{"compound": "Al₃Ga₄Sb₃As₄", "space_group": "#44", "method": "PBEsol", "unit cell volume [Å³]": 708.4, "number of atoms in the cell": 28}
{"compound": "ordered Ga₀.₅Al₀.₅", "space_group": "#36", "method": "r²SCAN", "unit cell volume (8 atoms) [Å³]": 155.4}
{"compound": "GeSc₂Se₂Te₂", "space_group": "#44", "method": "PBEsol", "unit cell volume [Å³]": 354.1, "number of formula units Z": 2}
{"compound": "Ni6O7", "space_group": "P-1", "method": "r²SCAN", "unit cell volume [Å³]": 243.9, "number of formula units Z": 2}
{"compound": "SnSiO4", "space_group": "F-43m", "method": "PBEsol", "unit cell volume (24 atoms) [Å³]": 539.6, "volume per atom [Å³]": 22.48}
{"compound": "half-Heusler SnInLi", "space_group": "#216", "method": "r²SCAN", "unit cell volume [Å³]": 303.8, "number of atoms in the cell": 12}
{"compound": "hcp Cd", "space_group": "P63/mmc", "method": "BLYP", "unit cell volume (2 atoms) [Å³]": 54.52, "volume per atom [Å³]": 27.26}
{"compound": "Ca₃Si₅", "space_group": "#189", "method": "r²SCAN", "unit cell volume [Å³]": 178.7, "number of atoms in the cell": 8}